First-principles data

At the r2SCAN+U+rVV10 level, Tl2SrMnCl6 [R-3] shows a main component Vzz of the EFG tensor at Mn of 0.30 ×10²¹ V/m², a η of the EFG at Mn of 0.00, an absolute value of the nuclear quadrupole coupling constant of manganese of 2.38 MHz, a highest-frequency Mn NQR line of 0.714 MHz, a main component Vzz of the EFG tensor at Cl of 4.82 ×10²¹ V/m² and a η of the EFG at Cl of 0.09.

According to r2SCAN+rVV10, monoclinic Tl2BrF3 [C2/m] has a main component Vzz of the EFG tensor at Br of 51.1 ×10²¹ V/m², a η of the EFG at Br of 0.01, an absolute value of the nuclear quadrupole coupling constant of bromine of 381 MHz and a highest-frequency Br NQR line of 191 MHz.